formula & symmetry & method & result \\
\hline
C4H6NiO6 & P21/c & HSE & magnitude of the largest Ni magnetic moment within atomic spheres 1.72 Bohr magnetons \\
monoclinic manganese protactinium titanium oxide (MnPaTiO$_6$) & C2/c & HSE & magnitude of the largest Mn magnetic moment within atomic spheres 3.39 Bohr magnetons \\